First-principles data

Within PBEsol+DMFT, WMo2Ge2 (space group P4/mbm, #127) (constrained to the Ti2WGe2 lattice) is found to have a linear specific heat coefficient γ of 11.770 mJ/(mol K²).